Calculated properties

* NiFeSi₄ [R3̄m]: MACE-MPA-0 (machine-learned potential) unit cell volume (hexagonal axes, Z = 3) 239.8 Å³
* Cu₂InLaO₄ [P3̄m1]: SevenNet-l3i5+D3(BJ) (machine-learned potential) volume of the unit cell 128.0 Å³, number of atoms in the cell 8
* Ga₅Bi₃O₁₂ [Ia3̄d]: r²SCAN cell volume V (160 atoms) 1970 Å³
* Sn₂Au₂Sr [P2₁/m]: r²SCAN unit cell volume 251.9 Å³, number of formula units Z 2
* TiTe₂ [Fd3̄m]: SCAN conventional cell volume 1348 Å³, number of atoms in the cell 48
* GaBa₂Se [P2₁/m]: SevenNet-l3i5 (machine-learned potential) unit cell volume 308.1 Å³, number of formula units Z 2
* CdPd₂Pt [P4/mmm]: r²SCAN-L unit cell volume (Z = 1) 65.40 Å³
* CdAgHf₂ [P4mm]: PW91 unit cell volume (4 atoms) 83.51 Å³
* GeTi₃O₈ [C2]: SevenNet-0 (machine-learned potential) unit cell volume (24 atoms) 574.3 Å³, volume per atom 23.93 Å³
* Bi₇Ni₈CrY₈ [F4̄3m]: r²SCAN cell volume 2139 Å³, number of atoms in the cell 96
* Pd₂Mo [Immm]: GGA-PBEsol unit cell volume (Z = 2) 87.22 Å³, volume per atom 14.54 Å³
* HfZnLi₂S₄ [P4̄2m]: vdW-DF3-opt2 unit cell volume 169.5 Å³, number of formula units Z 1
* AlIn₄N₅ [R3m]: GGA-PBEsol conventional cell volume (hexagonal axes) 433.8 Å³, number of formula units Z 3, volume per atom 14.46 Å³
* NbTiSc₂Ge₂ [P4̄m2]: GGA-PBEsol unit cell volume (Z = 1) 109.1 Å³, volume per atom 18.18 Å³
* ordered Mg₀.₇₅Zn₀.₂₅O [Pm3̄m]: GGA-PBEsol unit cell volume (8 atoms) 75.58 Å³, volume per atom 9.448 Å³
* Au₂Ag₂La [I4/mmm]: r²SCAN unit cell volume 221.3 Å³, number of atoms in the cell 10
* TiLaNaO₄ [P4/nmm]: N12 volume of the unit cell (14 atoms) 182.9 Å³
* Al₂GaInN₄ [Cm]: PBE+D4 volume of the unit cell 382.4 Å³, number of formula units Z 4
* Sn₂Na₂CsCl₇ [Fmm2]: r²SCAN volume of the conventional unit cell 1461 Å³, number of atoms in the cell 48
* Ni₅P₄ [P3m1]: r²SCAN cell volume (Z = 2) 231.3 Å³
* Si2Se3 [R-3]: optB86b-vdW volume of the conventional unit cell (hexagonal axes) 786.3 Å³, number of formula units Z 6
* Al₂CaTe₄ [I422]: r²SCAN+rVV10 volume of the unit cell (Z = 2) 438.8 Å³
* NiW₇ [Im3̄m]: PET-OMat-S (machine-learned potential) volume of the conventional unit cell 250.0 Å³, number of atoms in the cell 16
* EuK₂SiSe₅ [P2₁/c]: revPBE+D3 unit cell volume 978.5 Å³, number of formula units Z 4, volume per atom 27.18 Å³